Calculated properties

| Formula | Symmetry | Theory | Remark | Result |
|---|---|---|---|---|
| chalcopyrite AgAlSe2 | I-42d | AM05 | - | conventional cell volume 388.8 Å³; number of formula units Z 4 |
| NbLiS₂ | P6₃/mmc | HSE06+D3 | - | unit cell volume (8 atoms) 117.0 Å³ |
| PtNiBr₆ | R3̄ | r²SCAN | not the ground state | unit-cell volume (hexagonal axes) 597.7 Å³; number of atoms in the cell 24 |
| Al₃In₃SbP₂As₃ | P31m | GGA-PBEsol | - | unit cell volume 304.6 Å³; number of atoms in the cell 12 |
| TiU₂C₂ | C2/m | r²SCAN | - | volume of the conventional unit cell 136.8 Å³; number of atoms in the cell 10 |
| Mg₂TiCN₄ | Pm | r²SCAN+rVV10 | - | unit-cell volume 162.2 Å³; number of formula units Z 2 |
| GaMnCl₅ | C2/c | r²SCAN+U+rVV10 | - | unit cell volume 726.6 Å³; number of formula units Z 4 |
| Ti₂ZrSr₃O₉ | P3̄m1 | GGA-PBEsol | - | unit cell volume (Z = 1) 188.3 Å³; volume per atom 12.55 Å³ |
| PtSSe | Cm | HSE06+D3 | - | unit cell volume 472.1 Å³; number of atoms in the cell 24 |
| bcc Au | - | MACE-MPA-0 (machine-learned potential) | - | unit cell volume (2 atoms) 36.42 Å³; volume per atom 18.21 Å³ |
| MgCuFeF6 | P321 | PBE+U | - | cell volume (27 atoms) 325.1 Å³ |
| H₃O₂Fe₂As₄F₂₅ | P2₁/m | r²SCAN+U+rVV10 | - | conventional cell volume (72 atoms) 937.4 Å³ |
| Zr₃Sc₂ | R3̄m | r²SCAN | - | cell volume V (hexagonal axes, 15 atoms) 356.7 Å³ |
| VNbC | P3m1 | SCAN | - | unit cell volume (3 atoms) 37.26 Å³ |
| ZrLi₂TeO₆ | R3 | r²SCAN+rVV10 | - | cell volume (hexagonal axes) 318.3 Å³; number of atoms in the cell 30 |
| epsilon-Cu3Sn | Pmmn | r²SCAN | - | conventional cell volume (8 atoms) 112.5 Å³ |
| ordered Zr₀.₇₅Ti₀.₂₅O₂ | I4̄2m | PET-MAD-S 1.6+D3(BJ) (machine-learned potential) | - | cell volume 263.2 Å³; number of atoms in the cell 24; volume per atom 10.97 Å³ |
| PbFeBa₂S₆ | P4/mmm | GGA-PBEsol | - | cell volume V (10 atoms) 241.2 Å³ |
| CdSn3GeTe4Se | P3m1 | r²SCANh | - | volume of the conventional unit cell 315.1 Å³; number of atoms in the cell 10 |
| zincospiroffite (Zn₂Te₃O₈) | - | HSEsol | - | unit cell volume 747.2 Å³; number of atoms in the cell 52 |
| AuPdPt₂Mg₄ | R3̄m | GGA-PBEsol | - | unit-cell volume (hexagonal axes, Z = 3) 380.4 Å³; volume per atom 15.85 Å³ |
| GaAlIn₂O₆ | Cm | GGA-PBE | - | unit cell volume 244.7 Å³; number of formula units Z 2; volume per atom 12.24 Å³ |
| BaAg2GaGe | I4mm | r²SCAN | - | cell volume (Z = 2) 231.7 Å³ |
| SnZnN₂ | Pmc2₁ | r²SCAN | - | unit cell volume 107.8 Å³; number of formula units Z 2 |